DFT results

According to r2SCAN+U, Li2SnV2O6 in Pnma, orthorhombic has a volume of the unit cell (44 atoms) of 446.2 Å³.
At the PBE+D3(BJ) level, InGaS2 in P-3m1 shows a volume of the unit cell (16 atoms) of 381.6 Å³ and a volume per atom of 23.85 Å³.